First-principles data

Formula	Symmetry	Case	Method	Remark	Result
Ag₂P₂O₇	C2/m	-	HSE06 hybrid DFT	-	bulk modulus B 67 GPa
MgAgIn₃Bi₄	P4̄3m	-	r2SCAN+rVV10	-	bulk modulus B 40 GPa
V₄CuGa₃	P4̄m2	-	r2SCAN meta-GGA	-	energy relative to competing phases 34 meV/atom; density of states at the Fermi level 0.40 per eV per atom
Pb₃Cr₂(PO₄)₄	P2₁/c	-	r2SCAN+U	-	NN P–O separation 1.52 Å; NN Cr–O separation 1.96 Å; NN Pb–O separation 2.41 Å
tetragonal BaTiO₃	-	Cu_Ba defect, in the growth regime where the defect forms most readily	r2SCAN with HSE06 band edges	By its imaginary polar vibration the perfect crystal would distort at 0 K, and these numbers are for the undistorted form	E_form (EF at midgap) 1.11 eV
beta-MoGe₂	I4/mmm	+1.6% axial strain along [001] at fixed cross-section	HSE06 hybrid DFT	-	N(E) within ~0.2 eV of EF 0.095 states/eV per atom; strain energy per atom 4.613 meV/atom; uniaxial tensile stress (negative in compression) 5.985 GPa
amorphous As–Se–S (8 at.% As, 86 at.% Se and 6 at.% S)	-	-	r2SCAN+rVV10	a learned potential made the glass	density 4.133 g/cc; modulus of elasticity 12.448 GPa; mean coordination number 2.083; avg. bond length 2.358 Å; ΔEf 0.076 eV atom⁻¹
CuReF₆	P1̄	-	HSE06 hybrid DFT	-	calculated bandgap energy 2.18 eV
HfNbC	P4/nmm	-	r2SCAN meta-GGA	-	bulk modulus B 196 GPa
Pt (111) [Fm3̄m]/NbSb₂ (201̄) [C2/m]	-	-	r2SCAN+rVV10	-	interface separation energy 2.99 J/m^2; shortest distance across the interface 2.53 Å; Φ(Pt) − Φ(NbSb₂) 1.01 eV
Ag₃PO₄	C2/c	-	HSE06 with spin–orbit coupling	-	intrinsic Seebeck coefficient at 900 K with DOS scattering -985 uV/K
Gd₇Pd₃	P6₃mc	-	r2SCAN meta-GGA	-	volume magnetization μ0M 2.32 T; spin polarization ratio at the Fermi level 20 %
Pb₅S₂Te₃	C2/m	-	rev-vdW-DF2	-	calculated widest gap in the density of states around EF 0.600 eV; calculated energy gap between occupied and unoccupied states 0.600 eV
YbTaH₇	P2₁/m	-	r2SCAN meta-GGA	-	real relative permittivity (n² − k²) at 633 nm 7.0; imaginary part of the dielectric function at 633 nm 1.4
Sr2CeO4	Pbam	-	r2SCAN meta-GGA	-	band center of the strongest IR absorption 262 cm-1; intensity of the strongest IR band 1931 km/mol; summed IR intensity ΣI_IR 5336 km/mol; largest ωLO among the polar modes 555 cm-1
Sr₂CaBi₂	P3̄m1	-	HSE06 with spin–orbit coupling	-	undoped conductivity σ divided by scattering time τ at 300 K 0.0015 ×10¹⁸ per Ω m s; undoped conductivity σ divided by scattering time τ at 600 K 0.097 ×10¹⁸ per Ω m s; undoped conductivity σ divided by scattering time τ at 900 K 0.49 ×10¹⁸ per Ω m s
Zn2SO	Pm	-	SCAN	doubtful: it includes the strain energy of another functional's geometry	enthalpy of formation -1.22 eV atom⁻¹
YNi₂B₂C	I4/mmm	-	r2SCAN+D3	-	enthalpy of formation -0.57 eV atom⁻¹
LuAl₃Te₆	P3̄1c	(202̄1) face	r2SCAN+rVV10	-	surface formation energy 0.39 J/m^2
AgGe₂AsP₂	Cc	-	GGA-PBEsol	-	N(E) within ~0.4 eV of EF 0.143 states/eV per atom; ΔE_mix vs. Cc AgGe₂P₃ and Cc AgGe₂As₃ 13.95 meV/atom
amorphous Sb–Se–S (26 at.% Sb, 52 at.% Se and 22 at.% S)	-	-	r2SCAN+rVV10	a learned potential made the glass; this method failed its lab check; its conductivities tend to be low	thermal conductivity at 100 K from Allen-Feldman theory 0.133 W/mK; thermal conductivity at 150 K from Allen-Feldman theory 0.140 W/mK; thermal conductivity at 200 K from Allen-Feldman theory 0.142 W/mK; thermal conductivity at 250 K from Allen-Feldman theory 0.144 W/mK; thermal conductivity at 400 K from Allen-Feldman theory 0.145 W/mK; thermal conductivity at 500 K from Allen-Feldman theory 0.146 W/mK
MnZn₁₅	P6̄m2	-	r2SCAN meta-GGA	-	volume scaling exponent of the magnetic moment 0.59; B 94.3 GPa
Ba2Pt7In12	P-6	-	r2SCAN meta-GGA	-	Fermi-level density of states g(EF) in the presence of SOC 0.36 per eV per atom
AcAgTeSe	R3̄m	-	r2SCAN+rVV10	-	energy above the hull (EAH) 59 meV/atom; energy of cohesion 4.43 eV atom⁻¹; density 7.21 g/cc; formation energy E_f calculated with spin–orbit coupling (SOC) -1.368 eV atom⁻¹
Sr₂CuBi	Fm3̄m	-	HSE06 hybrid DFT	-	calculated bandgap energy 0.28 eV
LaSbO3	P21/m	-	r2SCAN+rVV10	-	calculated lowest direct bandgap including spin-orbit interaction 1.82 eV
CaMgGa₆	Pmm2	-	r2SCAN meta-GGA	-	Vzz at the Ca nucleus -0.86 ×10²¹ V/m²; (Vxx − Vyy)/Vzz at the Ca site 0.68; magnitude of the Ca quadrupole coupling constant 0.846 MHz; highest nuclear quadrupole resonance frequency of calcium 0.172 MHz; Vzz at the Mg nucleus 0.30 ×10²¹ V/m²; (Vxx − Vyy)/Vzz at the Mg site 0.05
mottramite (PbCuVO₄(OH))	-	-	r2SCAN meta-GGA	-	C11 100 GPa; C12 56.6 GPa; C13 50.5 GPa; C22 120 GPa; C23 63.7 GPa; C33 194 GPa
TiTa₁₄Nb	Cmmm	-	r2SCAN meta-GGA	-	Ti 3d partial density of states at the Fermi level per eV per Ti atom 1.65; Ta 5d partial density of states at the Fermi level per eV per Ta atom 1.05; Nb 4d partial density of states at the Fermi level per eV per Nb atom 0.85
Ba₂Ti₆O₁₁N₂	Cm	-	r2SCAN meta-GGA	signs depend on the cell's orientation	linear electrooptic coefficient r13 (electronic only) -0.25 pm/V; linear electrooptic coefficient r33 (electronic only) -0.13 pm/V; linear electrooptic coefficient r62 (electronic only) 0.01 pm/V; linear electrooptic coefficient r51 (electronic only) -0.21 pm/V; linear electrooptic coefficient r53 (electronic only) -0.09 pm/V; linear electrooptic coefficient r11 (electronic only) -0.31 pm/V
Mg5NiO6	C2/m	-	r2SCAN+U	-	average volume per atom 9.2 Å3/atom
Rb₂SICl₃Br₂	Fmm2	-	GGA-PBEsol	doubtful	orientationally averaged effective hole mass (harmonic average) 1.004 m₀